DFT results

[r²SCAN with HSE06 band edges] Y4Zr3O12 in #2, Y_{i} center, in the growth environment that most promotes this defect (remark: further charges may be stable): defect formation energy ΔH_D,q (q = +3, E_F = E_V) = -7.95 eV, defect formation energy ΔH_D,q (q = +2, E_F = E_V) = -3.74 eV
[r²SCAN+rVV10 with HSE06 band edges] rhombohedral Bi2Se3, Br_{Se} center, 6c site (0, 0, 0.21), most favorable growth conditions for this defect (remark: further charges may be stable): defect formation energy ΔH_D,q (q = +1, E_F = E_V) = -0.49 eV, defect formation energy ΔH_D,q (q = 0, E_F = E_V) = 0.33 eV
[r²SCAN with HSE06 band edges] CuGa2AsSe2 in I-4m2, interstitial H, in the growth that favours it most (remark: further charges may be stable): defect formation energy ΔH_D,q (q = +1, E_F = E_V) = 1.22 eV, defect formation energy ΔH_D,q (q = -1, E_F = E_V) = 2.89 eV
[r²SCAN with HSE06 band edges] Ca(OH)Cl in #186, Cl_{i} center, in the growth environment that most promotes this defect: defect formation energy ΔH_D,q (q = +1, E_F = E_V) = 1.12 eV, defect formation energy ΔH_D,q (q = 0, E_F = E_V) = 2.96 eV, defect formation energy ΔH_D,q (q = -1, E_F = E_V) = 5.17 eV
[r²SCAN+rVV10 with HSE06 band edges] Mg4Se3S in #31, N_{S} center, in the growth environment that most promotes this defect: defect formation energy ΔH_D,q (q = +3, E_F = E_V) = 3.13 eV, defect formation energy ΔH_D,q (q = 0, E_F = E_V) = 2.33 eV, defect formation energy ΔH_D,q (q = -1, E_F = E_V) = 3.13 eV
[r²SCAN+rVV10 with HSE06 band edges] Cu2CdGeTe3S in #8, Mg_{Cu} center, in the growth environment that most promotes this defect: defect formation energy ΔH_D,q (q = +1, E_F = E_V) = 0.72 eV, defect formation energy ΔH_D,q (q = 0, E_F = E_V) = 1.46 eV
[r²SCAN with HSE06 band edges] Ba2HfTiO6 in #99, Hf_{Ba} center, in the growth environment that most promotes this defect (remark: further charges may be stable): defect formation energy ΔH_D,q (q = +2, E_F = E_V) = -4.21 eV
[r²SCAN+rVV10 with HSE06 band edges] Zn2TeSe in #160, Fe_{Zn} center, 3a site at x = 0, y = 0, z = 0, growth conditions giving the lowest defect formation energy: defect formation energy ΔH_D,q (q = +1, E_F = E_V) = 0.10 eV, defect formation energy ΔH_D,q (q = 0, E_F = E_V) = 0.46 eV, defect formation energy ΔH_D,q (q = -1, E_F = E_V) = 2.08 eV
[r²SCAN with HSE06 band edges] Nd(IO3)3 in #14, N_{O} center, 4e site (0.36, 0.09, 0.95), in equilibrium with the decomposition products of the host (remark: further charges may be stable): defect formation energy ΔH_D,q (q = +3, E_F = E_V) = -0.15 eV, defect formation energy ΔH_D,q (q = +2, E_F = E_V) = 1.79 eV, defect formation energy ΔH_D,q (q = +1, E_F = E_V) = 3.48 eV, defect formation energy ΔH_D,q (q = 0, E_F = E_V) = 5.31 eV, defect formation energy ΔH_D,q (q = -1, E_F = E_V) = 7.35 eV
[r²SCAN with HSE06 band edges] BiSnSbO6 in P-31c, Sn on Sb's site, in the growth that favours it most: defect formation energy ΔH_D,q (q = 0, E_F = E_V) = 2.02 eV
[r²SCAN+rVV10 with HSE06 band edges] antifluorite K2PtCl6 in #225, Cl_{i} center, reservoirs: phases into which the host would decompose (remark: further charges may be stable): defect formation energy ΔH_D,q (q = +1, E_F = E_V) = 0.80 eV, defect formation energy ΔH_D,q (q = 0, E_F = E_V) = 2.64 eV, defect formation energy ΔH_D,q (q = -1, E_F = E_V) = 4.46 eV
[r²SCAN with HSE06 band edges] MgZn3O4 in #8, N_{O} center, 2a site at x = 0.31, y = 0, z = 0.3, growth conditions giving the lowest defect formation energy: defect formation energy ΔH_D,q (q = +2, E_F = E_V) = 2.06 eV, defect formation energy ΔH_D,q (q = +1, E_F = E_V) = 1.50 eV, defect formation energy ΔH_D,q (q = 0, E_F = E_V) = 2.39 eV, defect formation energy ΔH_D,q (q = -1, E_F = E_V) = 4.22 eV
[r²SCAN with HSE06 band edges] ZrCuSiAs-type LaZnAsO, Zr_{La} center, in the growth environment that most promotes this defect (remark: further charges may be stable): defect formation energy ΔH_D,q (q = 0, E_F = E_V) = 1.16 eV
[r²SCAN with HSE06 band edges] La3CuO2S3 in Pnma, Cu vacancy, in the growth that favours it most (remark: further charges may be stable): defect formation energy ΔH_D,q (q = +1, E_F = E_V) = 1.41 eV, defect formation energy ΔH_D,q (q = 0, E_F = E_V) = 0.85 eV, defect formation energy ΔH_D,q (q = -1, E_F = E_V) = 0.97 eV
[r²SCAN with HSE06 band edges] ZnAs2 in P43212, N on As's site, site 8b at 0.0 0.98 0.87, in the growth that favours it most (remark: further charges may be stable): defect formation energy ΔH_D,q (q = 0, E_F = E_V) = 2.41 eV
[r²SCAN with HSE06 band edges] CsSm(CO3)2 in C2/c, Zr on Sm's site, in the growth that favours it most: defect formation energy ΔH_D,q (q = +1, E_F = E_V) = -2.34 eV, defect formation energy ΔH_D,q (q = 0, E_F = E_V) = 1.96 eV, defect formation energy ΔH_D,q (q = -1, E_F = E_V) = 8.04 eV